DFT results

[r2SCAN] SrPd5 in P6/mmm: Tc (μ* = 0.10) = 0.30 K, Tc (μ* = 0.16) = 0.00 K
[r2SCAN] BaPd4B in Pnma: Tc (μ* = 0.10) = 0.00 K, Tc (μ* = 0.16) = 0.00 K
[r2SCAN] ZrMoGe in Pnma: Tc (μ* = 0.10) = 0.24 K, Tc (μ* = 0.16) = 0.00 K
[PBEsol + SOC] Li3Hg in Fm-3m, cubic: Tc (μ* = 0.10) = 2.8 K, Tc (μ* = 0.16) = 1.4 K
[r2SCAN] SrRh4As12 in Im-3, cubic: Tc (μ* = 0.10) = 6.7 K, Tc (μ* = 0.16) = 3.5 K